| formula | space group | case | theory | remark | result | experimental value |
|---|---|---|---|---|---|---|
| 24R-carborundum | R3m, rhombohedral | Al at the Si position, site 3a at 0 0 0.71 | DD-RSH-CAM | further charges may be stable | trap level Et − Ev (-1/0) 0.65 eV; trap depth Ec − Et (-1/0) 2.19 eV | SiC (4H, P63mc): defect level above the valence band 198 meV (for Al, acceptor, hexagonal Si site); SiC (6H, P63mc): defect level above the valence band 200 meV (for Al, acceptor, Si site) |
| T2-MgAl2C2 | P-3m1, trigonal | N at the C position | r²SCAN with HSE06 band edges | - | trap level Et − Ev (0/+1) 2.48 eV; trap depth Ec − Et (0/+1) 0.01 eV | - |